Formula & Symmetry & Theory & Remark & Result \\
\hline
Ti$_{2}$ScBiO$_{6}$ & R3 & DFT (PBEsol) & - & conventional cell volume (hexagonal axes) 342.4 Å³; number of formula units Z 3 \\
ordered Mg$_{0.5}$Zn$_{0.5}$MoO$_{4}$ & C2/m & DFT (r2SCAN) & - & conventional cell volume 642.2 Å³; number of atoms in the cell 48; volume per atom 13.38 Å³ \\
NBT & R$\bar{3}$ & r²SCAN+rVV10 & - & conventional cell volume (hexagonal axes, 60 atoms) 792.0 Å³ \\
Sr7Sn3O2 & Cmmm & DFT (r2SCAN) & - & conventional cell volume 681.1 Å³; number of atoms in the cell 24 \\
PuRu2Sn & Fm-3m & DFT (r2SCAN) & - & conventional cell volume 286.7 Å³; number of atoms in the cell 16 \\
ordered Ga$_{0.5}$Al$_{0.125}$In$_{0.375}$Sb & R3m & MACE-MPA-0 (machine-learned potential) & - & conventional cell volume (hexagonal axes) 1544 Å³; number of atoms in the cell 48 \\
BiSAt & P2$_{1}$/m & HSE03 & - & conventional cell volume 238.1 Å³; number of atoms in the cell 6; volume per atom 39.69 Å³ \\
YbCdPb & P$\bar{6}$m2 & BEEF-vdW & - & conventional cell volume 87.57 Å³; number of formula units Z 1 \\
Zn$_{3}$Mn$_{9}$O$_{16}$ & P$\bar{4}$m2 & r²SCAN+U & - & conventional cell volume 306.6 Å³; number of atoms in the cell 28 \\
Hg4TeSe3 & P-43m & r²SCAN+D3(BJ)-ATM & - & conventional cell volume 244.8 Å³; number of atoms in the cell 8; volume per atom 30.60 Å³ \\
In$_{6}$Se$_{3}$S & Pm & DFT (r2SCAN) & - & conventional cell volume 265.0 Å³; number of formula units Z 1 \\
Co$_{4}$NiSi$_{10}$ & I4/m & GFN1-xTB (tight binding) & - & conventional cell volume (Z = 2) 415.0 Å³; volume per atom 13.83 Å³ \\
Ba$_{2}$OsGaO$_{6}$ & Fm$\bar{3}$m & DFT (PBEsol) & not the ground state & conventional cell volume (Z = 4) 504.5 Å³ \\
PdNi$_{2}$Sn$_{4}$ & R$\bar{3}$m & DFT (r2SCAN) & - & conventional cell volume (hexagonal axes) 400.4 Å³; number of formula units Z 3 \\
rocksalt zirconium mononitride & - & DFT (PBE) & - & conventional cell volume (8 atoms) 97.10 Å³; volume per atom 12.14 Å³ \\
Sc2Fe2Al & Immm & hybrid DFT (HSE06) & doubtful & conventional cell volume (10 atoms) 181.0 Å³; volume per atom 18.10 Å³ \\
cesium dititanate & C2/m & r²SCAN+U+rVV10 & - & conventional cell volume (Z = 2) 318.2 Å³; volume per atom 17.68 Å³ \\
Ba$_{6}$RhAu$_{3}$ & P2$_{1}$/c & DFT (r2SCAN) & - & conventional cell volume (20 atoms) 793.6 Å³ \\
LaAu4 & I4/mmm & DFT (r2SCAN) & - & conventional cell volume (10 atoms) 217.4 Å³ \\
In2Se5 & C2/m & SevenNet-l3i5+D3(BJ) (machine-learned potential) & - & conventional cell volume 381.4 Å³; number of atoms in the cell 14 \\
BaSrAuGe & R3m & DFT (r2SCAN) & - & conventional cell volume (hexagonal axes, Z = 3) 461.1 Å³; volume per atom 38.42 Å³ \\
LaHgAsO & P4/nmm & DFT (PBEsol) & - & conventional cell volume (8 atoms) 159.7 Å³ \\
niobium monoselenide & P$\bar{6}$m2 & hybrid DFT (HSE06) & - & conventional cell volume 34.66 Å³; number of atoms in the cell 2 \\
AgLi$_{2}$Bi & Fm$\bar{3}$m & DFT (PBE) & doubtful: the cell's symmetry or starting geometry may have kept it from a lower structure & conventional cell volume (Z = 4) 305.6 Å³ \\